At the DFT (r2SCAN) level, La2AsTe in R3m shows a resistivity–mean free path product in the basal plane of 19.20 10⁻¹⁶ Ω m² and a ρ0λ along c of 87.48 10⁻¹⁶ Ω m².